Task: estimate the r2SCAN result for LaWBO6 in P21.
Answer: E above hull 3 meV per atom, cohesive energy per atom 6.81 eV atom⁻¹, D$_{calc}$ 6.18 g/cm^3 and formation energy with SOC -2.905 eV atom⁻¹

Task: estimate the LAK result for Ge$_5$Si$_2$ in #160 (at 6 GPa).
Answer: orientationally averaged effective hole mass (harmonic average) 0.155 mₑ

Task: estimate the r2SCAN+rVV10 with HSE06 band edges result for an AlGaAs$_2$(100) (P$\bar{4}$m2) [zincblende (110)]/BaTiO$_3$(010) (Amm2) heterostructure.
Answer: E$_v$(AlGaAs$_2$) - E$_v$(BaTiO$_3$) 3.41 eV and E$_c$(AlGaAs$_2$) - E$_c$(BaTiO$_3$) 1.64 eV

Task: estimate the r2SCAN result for NiAgIn in #63.
Answer: worst-axis ρ$_{0λ}$ 11.9 ×10⁻¹⁶ Ω m²

Q: What does r2SCAN+rVV10 give for amorphous germanium-selenium-sulfur (24 at.% Ge, 60 at.% Se and 16 at.% S) (remark: a learned potential made the glass)?
A: The mean Born effective charge (BEC) on germanium atoms is 2.38 e, the mean Born effective charge (BEC) on sulfur atoms is -1.25 e and the mean Born effective charge (BEC) on selenium atoms is -0.62 e.

Q: What does LDA give for Ti$_3$Ni in #139?
A: The mean density of states in a window of roughly ±0.2 eV centred on E$_F$ is 1.454 states/eV per atom.

Q: What does r2SCAN+rVV10 give for Im-3m Mo(110) on Pnma SrGd2O4(100) (remark: this method failed a lab check: work of separation)?
A: The work of separation is 1.01 J/m^2.

Q: What does r2SCAN+U give for CsK$_2$CrF$_6$ in #14?
A: The F 2p orbital occupancy per atom is 5.7 and the fluorine 2p band centre (filled states only, valence band top at zero) is -3.31 eV.

Q: What does r2SCAN+U give for MgFeSi2O6 in C2/c?
A: The antiferromagnetic transition temperature is 13 K, the magnetic transition temperature (MFA) is 30 K, the paramagnetic Curie–Weiss temperature is 24 K, the total magnon bandwidth W$_{mag}$ is 7.4 meV, the maximum magnon velocity is 0.51 km/s and the smallest spin wave velocity is 0.29 km/s.

Task: estimate the r2SCAN+rVV10 result for Cs$_5$TaS$_4$Br$_2$ in #38.
Answer: EFG V$_{zz}$ (Ta) 3.21 ×10²¹ V/m², EFG asymmetry parameter η at the Ta site 0.47, abs(C$_Q$) for Ta 246 MHz, highest Ta NQR frequency 51.5 MHz, EFG V$_{zz}$ (Br) -3.88 ×10²¹ V/m² and EFG asymmetry parameter η at the Br site 0.32

Q: What does SG4 give for BaAuIn in #187?
A: The volume is 30 Å³/atom.

Task: estimate the r2SCAN result for Rb$_2$Ga$_2$P$_2$S$_9$ in #31.
Answer: refractive index for polarisation parallel to the a-axis 1.994, n (E ∥ b) 1.957 and refractive index n$_c$ (E ∥ c) 1.985

Task: estimate the r2SCAN result for La$_2$Au$_3$Zn$_4$In in #115.
Answer: CIE 1976 lightness 80, CIE a* 0.00, CIELAB b* 9 and CIELAB chroma 9

Q: What does r2SCAN give for TiNiZn$_5$ in #123?
A: The shear modulus G is 56.1 GPa, the Young modulus is 144 GPa, the Poisson's ratio is 0.28, the D$_{calc}$ is 7.07 g/cm^3, the bulk modulus of elasticity is 111 GPa and the universal elastic anisotropy (A$_U$) is 1.3.

Q: What does r2SCAN give for Mg3BN3 in P4/mmm?
A: The one-dimensional r.m.s. amplitude of vibration of magnesium atoms at 298 K is 0.077 Å, the one-dimensional r.m.s. amplitude of vibration of boron atoms at 298 K is 0.080 Å and the one-dimensional r.m.s. amplitude of vibration of nitrogen atoms at 298 K is 0.081 Å.

Q: What does r2SCAN+rVV10 give for Pd$_2$HfS$_6$ in #164?
A: The net magnetic moment μ is 0.0 μB per atom.

Q: What does PET-OMAD-S (machine-learned potential) give for Ta$_4$NbW in #12?
A: The lowest zone-center optical phonon frequency (negative if imaginary) is 94.17 1/cm.

Q: What does r2SCAN give for KSr$_2$PuO$_5$ in #71?
A: The E above hull is 44 meV per atom, the cohesive energy per atom is 5.30 eV atom⁻¹, the D$_{calc}$ is 5.65 g/cm^3 and the formation energy with SOC is -2.904 eV atom⁻¹.

Task: estimate the r2SCAN result for TaW in #65.
Answer: free-carrier plasma energy without interband screening 7.77 eV, lowest principal unscreened plasma frequency 7.70 eV, localized surface plasmon resonance quality factor −ε$_1$/ε$_2$ at 633 nm 0.06, solar absorptance α$_s$ (opaque) 35 %, daylight transmittance of a 10 nm film 20 % and mean imaginary part of the interband dielectric function from 800 to 2500 nm 20

Task: estimate the r2SCAN result for AcTh2Ru3 in Pmmn.
Answer: D$_{calc}$ 11.82 g/cm^3, energy relative to competing phases 63 meV per atom, cohesive energy per atom 6.07 eV atom⁻¹ and density of states at the Fermi level 0.63 per eV per atom

Q: What does r2SCAN+rVV10 give for hexagonal Sb$_2$Te(01$\bar{1}$3) surface?
A: The work function is 4.4 eV.

Q: What does r2SCAN give for Cu2Ti3O8 in C2/m (at 300 K)?
A: The κ$_{ph}$ is 2.9 W/mK, the lattice contribution to thermal conductivity in the isotopically pure limit is 3.0 W/mK, the lattice thermal conductivity of a polycrystal with 100 nm grains is 2.5 W/mK, the lattice contribution to the thermal diffusivity is 1.0 mm²/s, the volumetric specific heat at constant volume is 2.90 MJ/(m³ K) and the heat-capacity-weighted anharmonic phonon linewidth as a percentage of frequency is 7.1.

Q: What does r2SCAN give for Nb$_5$Ru$_{10}$AlB$_4$ in #83?
A: The absorption cross section per unit volume of a small sphere in water from 400 to 700 nm is 6.5 μm²/μm³ and the absorption cross section per unit volume of a small sphere in water from 700 to 1350 nm is 2.1 μm²/μm³.

Q: What does r2SCAN give for AcCuSbH in #156?
A: The abs(C$_Q$) for H is 0.018 MHz and the highest H NQR frequency is 0.013 MHz.

Q: What does HSE06 give for LaMn$_3$Rh$_4$O$_{12}$ in #204?
A: The maximum magnitude of the atomic-sphere moment μ(Mn) is 3.36 μB.

Task: estimate the r2SCAN+rVV10 result for C$_2$H$_6$K$_3$O$_8$P(010) surface in #2 (outermost layer O, subsurface K, from the bulk band edges).
Answer: surface ionisation energy 6.4 eV

Task: estimate the r2SCAN+rVV10 result for CaPtH2F8 in #12.
Answer: energy separation between the two highest valence bands 0.19 eV

Task: estimate the r2SCAN result for Ta$_5$Rh in #123.
Answer: compression modulus 221 GPa

Task: estimate the r2SCAN result for RaPbSi$_2$O$_6$ in #63.
Answer: centroid of the Ra-projected phonon DOS 76 1/cm, centroid of the Pb-projected phonon DOS 91 1/cm, centroid of the Si-projected phonon DOS 592 1/cm and centroid of the O-projected phonon DOS 465 1/cm

Q: What does r2SCAN give for Ca$_3$Hf$_5$C$_5$O$_3$ in #129?
A: The compression modulus is 181 GPa.

Q: What does r2SCAN shifted to the HSE06 gap give for Cs2CePd3F12 in #166?
A: The refractive index at 589 nm (E ⊥ c) is 1.81 and the index of refraction along c at a wavelength of 589 nm is 1.58.

Q: What does r2SCAN give for MnIn in #191 (+2% uniaxial strain along [11-20], other dimensions held)?
A: The mean density of states in a window of roughly ±0.2 eV centred on E$_F$ is 0.481 states/eV per atom, the degree of spin polarisation around E$_F$ is -37.78 %, the largest on-site spin moment is 3.943 μB, the E$_{strain}$ is 3.339 meV per atom and the uniaxial stress (tension positive) is 2.434 GPa.